DFT results

Compound; Symmetry; Functional; Formation enthalpy [eV/atom]; experiment
tetragonal Sn₄O₇; P4₂/m; r2SCAN; -1.76; -
UB2; P6/mmm; revTPSS; -0.64; formation enthalpy -164.43 kJ/mol (298 K)
cubic NaCaTlSi; F4̄3m; PBEsol; -0.15; -
triclinic C₂₀H₁₀Cl₂N₂O₂; P1̄; r²SCAN+rVV10; -0.13; -